| Compound | Space group | System | Theory | Remark | Result | experiment |
|---|---|---|---|---|---|---|
| Bi1 F1 I2 | Immm | - | r2SCAN+rVV10 | - | average electron effective mass 0.47 mₑ | - |
| C6H8MnO4 (31-1) | C2/c | terminated by H (out of HCO), with O (out of H2O), H, H (out of HC), C (out of HC), 2 H (out of H2O), C, H, CO (out of HCO) and MnHC2 beneath | r2SCAN+rVV10 | - | H surface-atom displacement along the outward normal, referenced to the slab center 0.13 Å | - |
| Cr-Pd-Au compound Cr2Pd6Au | Fmmm | - | r²SCAN | - | C44 82.6 GPa; C55 75.8 GPa; C66 88.8 GPa | - |
| barium manganese vanadium oxide BaMn2V2O8 | I4_1/acd | for T = 600 K | r2SCAN+U | - | κph 1.3 W m-1 K-1; kL (no isotope scattering) 1.3 W m-1 K-1; lattice thermal conductivity including grain-boundary scattering (100 nm grains) 1.2 W m-1 K-1; phonon thermal diffusivity 0.45 mm²/s; heat capacity at constant volume (Cv) 2.88 MJ/(m³ K); anharmonic linewidth/frequency (heat-capacity-weighted, %) 5.7 | - |
| Y-Sc-Pd compound Y3ScPd2 | Immm | - | r²SCAN | - | EFG tensor eigenvalue Vzz for Sc 3.16 ×10²¹ V/m²; quadrupole asymmetry parameter for scandium 0.06; Sc quadrupolar coupling constant CQ (absolute value) 16.8 MHz; frequency of the uppermost Sc NQR line 3.60 MHz; EFG tensor eigenvalue Vzz for Pd -13.2 ×10²¹ V/m²; quadrupole asymmetry parameter for palladium 0.85 | - |
| filled β-Mn-type Mo3Ni2N | - | N-site S, 1 out of 4 | LDA | - | density of states N(E) averaged over approximately EF ± 0.4 eV 0.695 states/eV per atom | - |
| strontium nickel rhodium arsenide Sr2NiRh4As3 | P-4m2 | - | r²SCAN | - | normalized volume derivative of the magnetic moment, (V/M)(dM/dV) 2.01; bulk modulus −V(∂P/∂V) 126 GPa | - |
| AgIn(SeO4)2 | C2/m | - | r²SCAN | - | average electron effective mass 0.42 mₑ | - |
| rubidium thallium bromide Rb2Tl2Br5 | Ima2 | - | r2SCAN+rVV10 | - | product of resistivity and electron mean free path along the least favourable axis 792 ×10⁻¹⁶ Ω m² | - |
| copper gallium bismuth selenide CuGa3Bi2Se2 | P-4m2 | - | PET-OMat-S (machine-learned potential) | - | lowest optical-branch frequency at the BZ center (negative for an imaginary mode) 26.30 cm⁻¹ | - |
| RbBiCr4O14 | P21/c | Pb on Bi's site | r2SCAN with HSE06 band edges | - | photoluminescence linewidth at 300 K for recombination of a conduction-band electron with the defect in charge state 0 0.60 eV | - |
| Hf-Ru-Bi compound Hf6RuBi2 | P-62m | - | r²SCAN | - | N(EF) 0.60 per eV per atom | - |
| ytterbium iron oxide YbFe2O4 | C2/m | - | r2SCAN+U | - | interband ε2 at 0.5 eV 0.23; interband ε2 at 0.75 eV 0.01; interband ε2 at 1 eV 0.51; interband ε2 at 1.25 eV 0.11; interband ε2 at 1.5 eV 0.45; interband ε2 at 2 eV 1.1 | - |
| Cs1 La2 Li1 Sb8 Th5 | P3m1 | - | r2SCAN+rVV10 | - | mass per unit volume 7.33 g/cm³; E_compound − E_competing phases 22 meV/atom; crystal binding energy relative to isolated atoms 4.94 eV per atom; total DOS at the Fermi energy 0.40 per eV per atom | - |
| potassium lithium iodide KLi2I3 | P-4m2 | - | r2SCAN+rVV10 | - | average volume per atom 34.0 A^3/atom | - |
| Sc-Ir-Zn-Ga compound ScIrZnGa | F-43m | - | r²SCAN | - | CIE L* 73; CIE 1976 a* coordinate -1; CIELAB b* (+ yellow, − blue) -2; CIELAB chroma 3 | - |
| Hf2ZrMoSe8 | C2/m | - | rVV10 | not the ground state | lowest optical-branch frequency at the BZ center (negative for an imaginary mode) 45.74 cm⁻¹ | - |
| C1 La4 Sb1 Sn1 | Cmcm | - | r²SCAN | - | average volume per atom 31.3 A^3/atom | - |
| Ba2Mg3F10 | C2/m | electrons | r2SCAN+SOC | - | Seebeck coefficient (1e+18 cm⁻³ doping, 300 K) -409 μV/K; Seebeck coefficient (1e+19 cm⁻³ doping, 300 K) -218 μV/K; Seebeck coefficient (1e+20 cm⁻³ doping, 300 K) -71 μV/K | - |
| Ba-Ir-Ga compound BaIr2Ga9 | P6/mmm | - | r²SCAN | - | K0 89 GPa | - |
| gadolinium cobalt silicide Gd2CoSi2 | C2/m | - | r²SCAN | - | shear modulus of elasticity 60.9 GPa; Young's modulus E 148 GPa; Poisson's ratio σ 0.22; mass per unit volume 7.38 g/cm³; bulk modulus −V(∂P/∂V) 87.1 GPa; elastic anisotropy index Aᵁ 0.43 | - |
| benitoite-type BaSi4O9 | - | Si self-interstitial | HSE | further charges may be stable | (2-/0) thermodynamic transition level above the valence band edge 5.04 eV; (2-/0) thermodynamic transition level below the conduction band edge 1.15 eV | - |
| potassium molybdenum fluoride K2MoF5 | P4/mmm | - | r²SCAN | not the ground state | average electron effective mass 0.77 mₑ | - |
| CsCl-type CsAu | Pm-3m | on the r2SCAN structure | G0W0 from PBE | - | theoretical band gap 2.31 eV | optical gap 2.6 eV (CsCl type, 298 K) |
| AlGaSb2(001) contacted by NbGe2 | - | - | r²SCAN | - | interfacial energy γ 1.26 J/m² | - |
| Mn2 O14 Sb3 Y3 | R-3m | - | r2SCAN+U | - | average volume per atom 12.4 A^3/atom | - |
| Sc-Zr-Cu compound ScZrCu6 | Pmm2 | - | r²SCAN | - | mean Bader charge on scandium atoms 1.57 e; mean Bader charge on zirconium atoms 1.56 e; mean Bader charge on copper atoms -0.52 e | - |
| Ba-Cu-Au-Sn compound Ba2CuAu3Sn4 | P-4m2 | - | r²SCAN | - | Cu quadrupolar coupling constant CQ (absolute value) 5.99 MHz; frequency of the uppermost Cu NQR line 2.99 MHz | - |
| Mg-Pt-Al compound Mg2PtAl6 | P-3m1 | - | r²SCAN | - | average volume per atom 17.7 A^3/atom | - |
| Au1 Br2 I3 Rb6 | C2/m | - | r2SCAN+rVV10 | - | r.m.s. amplitude of vibration of iodine parallel to the a axis at 298 K 0.185 Å; rms displacement of I along the b axis at 298 K 0.186 Å; root-mean-square displacement of iodine along the c axis at 298 K 0.185 Å; r.m.s. amplitude of vibration of bromine parallel to the a axis at 298 K 0.182 Å; rms displacement of Br along the b axis at 298 K 0.180 Å; root-mean-square displacement of bromine along the c axis at 298 K 0.183 Å | - |
| Ag2CuIn | I4/mmm | - | GGA-PBEsol | - | average volume per atom 16.4 A^3/atom | - |
| LaIr3B2 | P6/mmm | - | PET-OMat-S (machine-learned potential) | - | lowest optical-branch frequency at the BZ center (negative for an imaginary mode) 77.81 cm⁻¹ | - |